DFT results

Compound	Symmetry	Theory	Remark	Result
YRhC2	C2	GGA-PBEsol	doubtful: it relaxed to a cell whose proportions differ from the given one's by over 8%	unit cell volume 103.8 Å³; number of formula units Z 2
Y2NiZn3	Pmm2	optB88-vdW	-	cell volume 112.4 Å³; number of formula units Z 1
Ga7Si8AsO28	P1	r²SCAN	-	volume of the conventional unit cell 489.3 Å³; number of atoms in the cell 44
AgS	C2/c	SevenNet-l3i5 (machine-learned potential)	-	volume of the unit cell 170.6 Å³; number of formula units Z 4
Cr3Si-type Nb3Pt	-	r²SCAN	-	unit cell volume (8 atoms) 138.3 Å³
MgCN2	C2/m	PET-OMat-S (machine-learned potential)	-	unit-cell volume 89.60 Å³; number of atoms in the cell 8
SrZnO2	Pnma	r2SCAN+rVV10	-	cell volume V 217.0 Å³; number of atoms in the cell 16
face-centered cubic Pd	-	EAM (force field)	-	unit-cell volume 58.86 Å³; number of atoms in the cell 4
Tl-1212 TlBa2YCu2O7	-	r²SCAN	-	conventional cell volume 185.8 Å³; number of formula units Z 1
PbMg7Cd4Zn4S16	I-4	r2SCANh	-	cell volume V (Z = 2) 1476 Å³
SnGe7	P3m1	PET-OMat-S (machine-learned potential)	-	cell volume V 204.1 Å³; number of formula units Z 1
Ca6ZnGa5	Cmmm	r²SCAN	-	unit cell volume 582.7 Å³; number of atoms in the cell 24
Cs3YF6	P21/c	r²SCAN	-	cell volume V 476.4 Å³; number of formula units Z 2
RbScHf2O6	Amm2	PET-OMat-S (machine-learned potential)	-	unit cell volume 283.4 Å³; number of atoms in the cell 20
InGa5N6	R3	r²SCAN	-	unit cell volume (hexagonal axes) 434.7 Å³; number of formula units Z 3
ScInAl2N4	C2/m	PET-OMat-S (machine-learned potential)	-	conventional cell volume 165.0 Å³; number of formula units Z 2